{"formula": "LiSbSe2", "sg": "Cm", "xc": "r2SCAN meta-GGA", "volume [Å³/atom]": 24.4}
{"formula": "La2DyCuS5", "sg": "No. 36", "xc": "DFT (PBE)", "volume [Å³/atom]": 22.1}